First-principles data

1. LaAuGe (No. 186), -0.8% strain applied along the [0001] axis: PBEsol E_strain 0.234 meV/atom, uniaxial stress (tension positive) -0.473 GPa